{"formula": "galena (PbS)", "sg": "Fm-3m, #225", "xc": "LDA", "conventional cell volume [Å³]": 199.2, "number of formula units Z": 4, "volume per atom [Å³]": 24.91}
{"formula": "Sr3Sc2O5Cl2", "sg": "I4/mmm, #139", "xc": "HSE06", "volume of the conventional unit cell [Å³]": 400.1, "number of formula units Z": 2}